formula	symmetry	functional	result
AsS2	C2/m	HSE06+D3	unit-cell volume 281.4 Å³; number of atoms in the cell 12; volume per atom 23.45 Å³
Li3Mg8Ag intermetallic	C2/m	r2SCAN	unit-cell volume 481.7 Å³; number of formula units Z 2
Pb2NbSnO6 (lead niobium tin oxide)	P4/mmm	PBE	unit-cell volume (10 atoms) 141.2 Å³
Ba2Cu2HfSe3S2	C2/m	r2SCAN	unit-cell volume (Z = 2) 479.6 Å³